Calculated properties

Hf3Nb2Sb3 [P4/nmm] / r²SCAN, for its lowest face / surface energy 0.52 J/m² / work function 4.16 eV